DFT results

Calculations on tetragonal Zn₂Ca₃Na [P4mm] with r2SCAN yield a min. optical phonon freq. at Γ (imag. as negative) of 49.59 cm⁻¹. With r²SCAN+rVV10, we obtain for monoclinic BaIn₂Cl₂Br₂ [C2/m] a min. optical phonon freq. at Γ (imag. as negative) of 19.99 cm⁻¹.